According to r2SCAN+U, F$_6$MoTl$_3$ (space group R$\bar{3}$m) has a net spin moment of 0.3 μB/atom.
According to r2SCAN+D3(BJ), S$_2$Se$_2$TeTi (space group P$\bar{1}$) (+1.2% isotropic strain within the (100) plane) has a softest optical mode frequency at q = 0 (negative if unstable) of -31.54 1/cm.
At the r2SCAN level, CuTa2O6 (space group Immm) shows an a-axis hole effective mass of 1.2 m0, an effective mass of holes in the b direction of 3.8 m0 and a hole effective mass along [001] of 12 m0.
At the r2SCAN level, As$_3$Cu$_4$SbSr$_2$ (space group P$\bar{4}$m2) shows an interband ε$_2$ averaged over 800–2500 nm of 14.
According to r2SCAN+rVV10 with HSE06 band edges, P6$_3$/mmc WSe$_2$(0001) on R$\bar{3}$c Al$_2$O$_3$(0001) has a ΔE$_v$ (WSe$_2$ relative to Al$_2$O$_3$) of 2.31 eV and a ΔE$_c$ (WSe$_2$ relative to Al$_2$O$_3$) of -4.47 eV.
At the evGW@r2SCAN level, Ga$_2$N$_4$ZnZr (space group I$\bar{4}$) shows a theoretical smallest direct gap of 4.351 eV.
According to DD-RSH-CAM, a tantalum-site vacancy in double perovskite Ba$_2$O$_6$TaY (space group Fm$\bar{3}$m) (remark: The perfect crystal gains by a distortion that a defect or a carrier set off in another calculation, so it is probably unstable at 0 K, and these numbers are for the undistorted form) has a transition level ε(+2/+3) measured from the VBM of 2.19 eV, a transition level ε(+2/+3) measured down from the CBM of 4.03 eV, a transition level ε(-1/+2) measured from the VBM of 2.40 eV and a transition level ε(-1/+2) measured down from the CBM of 3.82 eV.
At the r2SCAN level, Tm5Pd2In4 (space group Pbam) shows a Tm 5d partial density of states at the Fermi level per eV per Tm atom of 0.69, a Pd 4d partial density of states at the Fermi level per eV per Pd atom of 0.11, an In 5s partial density of states at the Fermi level per eV per In atom of 0.032 and an In 5p partial density of states at the Fermi level per eV per In atom of 0.35.
At the r2SCAN with HSE06 band edges level, an oxygen-site vacancy in LaO$_9$Ta$_3$ (space group Pnma) (8d site (0.03, 0.03, 0.16), growth conditions most favorable to the defect) shows a defect formation energy with E$_F$ halfway between the VBM and CBM of -2.23 eV.
According to r2SCAN, CuNiPdSn (space group Pmmm) (shear strain of +2.4% between the [001] and [010] directions) has a softest optical mode frequency at q = 0 (negative if unstable) of 111.4 1/cm.
At the r2SCAN+rVV10 level, In$_5$NaSe$_8$ (space group P$\bar{4}$2m) shows an E$_{hull}$ of 26 meV/atom, an energy of cohesion of 3.32 eV/atom and a mass per unit volume of 4.88 g/cm^3.
According to r2SCAN+rVV10, Ag(111) on TaSi2(10−11) (C40 structure) has a work of separation W$_{sep}$ of 2.36 J/m2, an adhesion work (no more than twice the surface energy of the metal) of 2.36 J/m2, a wetting angle of 25 ° and an equilibrium interfacial distance d$_0$ of 1.80 Å.
At the r2SCAN level, the HfPdSb(100) surface (space group Pnma) (top layer Hf, then Pd) shows a surface energy per unit area of 1.2 J/m2.
At the r2SCAN+rVV10 level, a P4/nmm HfSiS(001)/P4/nmm LaCuOS(001) junction (remark: this method failed a lab check: work of separation) shows a work of separation W$_{sep}$ of 0.89 J/m2.
According to r2SCAN+rVV10, the CO$_3$Tl$_2$(201) surface (space group C2/m) (top layer Tl, then O) has a surface energy per unit area of 0.2 J/m2.
At the r2SCAN+rVV10 level, Cr$_2$TaTe$_6$ (space group C2/m) shows a resistivity × MFP, worst axis of 81.2 ×10⁻¹⁶ Ω m² and a spin polarisation of the current of -12 %.